Simulation summary

sodium calcium bismuth fluoride NaCaBiF6 (space group P3) / DFT-r2SCAN / effective mass of electrons in the (001) plane 1.1 mₑ / electron effective mass along [001] 0.76 mₑ
silver zinc indium telluride AgZn2InTe4 (space group I-42m) / r2SCAN+rVV10 / effective mass of electrons in the (001) plane 0.10 mₑ / electron effective mass along [001] 0.11 mₑ
Rb3Pb2Br2Cl5 (space group I4/mmm) / r2SCAN+rVV10 / effective mass of electrons in the (001) plane 0.28 mₑ / electron effective mass along [001] 7.5 mₑ
lithium barium actinium oxide LiBaAcO3 (space group Cmcm) / DFT-r2SCAN / electron effective mass along a 0.44 mₑ / electron mass parallel to the b-axis 0.69 mₑ / electron effective mass along [001] 0.93 mₑ